Simulation summary

AcIrH₄ [C2/c] by HSE06 => theoretical direct gap Eg^dir 2.28 eV, theoretical E_gap with SO coupling 1.96 eV, theoretical lowest direct bandgap including spin-orbit interaction 1.97 eV
Sc₈IrZn₂ [C2/m] by r2SCAN => magnetic polarization J 0.076 T, spin polarization at the Fermi level 9 %
Ba2CuO2Br [R-3m] by r²SCAN+rVV10 => √⟨u²⟩ per Cartesian component for Ba at 0 K 0.041 Å, √⟨u²⟩ per Cartesian component for Cu at 0 K 0.050 Å, √⟨u²⟩ per Cartesian component for O at 0 K 0.064 Å, √⟨u²⟩ per Cartesian component for Br at 0 K 0.052 Å
beta-Ga2O3 [C2/m], interstitial F by r²SCAN with HSE06 band edges => number of unpaired electrons in the +3 charge state 0.00, number of unpaired electrons in the +2 charge state 1, number of unpaired electrons in the +1 charge state 0.00, number of unpaired electrons in the -1 charge state 0.00
Zn₂SnSiAs₄ [I-4] by r²SCAN shifted to the HSE06 gap => theoretical onset energy in excess of the band gap Eg 0.07 eV, threshold energy for direct absorption of 10 per micrometer 2.32 eV, α_dir(589 nm) 5.0 per μm, η_max of an ideal 0.5 μm thick solar cell (direct transitions only) 30.4 %
ScAl₃C₃(0001) (P6₃/mmc) with an Ag(111) (Fm-3m) overlayer by r²SCAN+rVV10 (remark: this method failed a lab check: work of separation) => work of separation (WoS) 1.35 J/m²
CaNi₂(O₂)(PO₄)₂ [Fddd] by r²SCAN+U => mean atomic volume 10.9 Å³/atom
Y₄HfZr₃O₁₄ [R-3m] by PBE0 => theoretical minimum direct band gap 5.285 eV
AlOCl [Pmmn] by SCAN => theoretical direct gap Eg^dir 6.95 eV
CaSc2Zn9 [R-3m] by r2SCAN => bulk modulus B 82 GPa
ZnMn4O8 [R-3m] by r²SCAN+U shifted to the HSE06 gap => theoretical onset energy in excess of the band gap Eg 0.48 eV, threshold energy for direct absorption of 10 per micrometer 2.28 eV, α_dir(589 nm) 2.8 per μm, η_max of an ideal 0.5 μm thick solar cell (direct transitions only) 19.2 %
RhLiZnGa [Pm], +1.5% uniaxial strain along [001] by r2SCAN => density of states within about 0.2 eV of the Fermi energy 0.265 states/eV per atom, total energy per atom referenced to zero strain 1.277 meV atom⁻¹, uniaxial normal stress (compression negative) 2.072 GPa
Li₃SrCuN₂ [I4₁md] by r²SCAN shifted to the HSE06 gap => no(589 nm) 2.85, refractive index nc at 589 nm 2.66
Ca₂NiO₃F [P4/nmm] by PBEsol (remark: without LO-TO splitting) => highest Γ-point phonon frequency 663 cm^-1
wurtzite-stannite Ag₂HgSnS₄, (230)-oriented surface by r²SCAN+rVV10 => surface energy 0.39 J/m²
Cs₄WAs₂Se₂ [Ccc2] by r2SCAN => theoretical band-gap energy 1.28 eV
wurtzite CdSe [P63mc], -0.5% biaxial strain in the (11-20) plane by r2SCAN => strain perpendicular to the (11-20) plane 0.570 %
RbSr2IrO5 [Immm] by r²SCAN shifted to the HSE06 gap => threshold energy for direct absorption of 10 per micrometer 1.41 eV, η_max of an ideal 0.5 μm thick solar cell (direct transitions only) 31.4 %
YCoAl₅ [P4/mmm], Fe on the Co site, Fe doping level: 25% by rVV10 => density of states within about 0.4 eV of the Fermi energy 0.330 states/eV per atom
Mo₃S₄ [P-1] by r2SCAN => occupation n_4d per Mo atom 5.2, occupied Mo 4d band center relative to the Fermi level -3.32 eV, occupation n_3p per S atom 4.3, occupied S 3p band center relative to the Fermi level -5.06 eV
wurtzite boron antimonide by r2SCAN => theoretical density 6.10 g/cm3, energy above the lowest-energy combination of other phases 310 meV atom⁻¹, cohesive energy 4.06 eV/atom
Ag₅I₄Cl [R3m] by r²SCAN+rVV10 => EFG Vzz (Cl) -2.58 ×10²¹ V/m², ηQ(Cl) 0.00, magnitude of CQ(Cl) 5.09 MHz, highest-frequency Cl NQR line 2.54 MHz
BaAg₂P₂ [I4/mmm], fixed BaCu₂P₂ cell by PBEsol => ρλ product along [001] 12.34 10⁻¹⁶ Ω m²
LiH2SeI [Pmma] by r²SCAN+rVV10 => magnitude of CQ(H) 0.109 MHz, highest-frequency H NQR line 0.086 MHz, EFG Vzz (Se) -46.3 ×10²¹ V/m², ηQ(Se) 0.53, EFG Vzz (I) -4.97 ×10²¹ V/m², ηQ(I) 0.49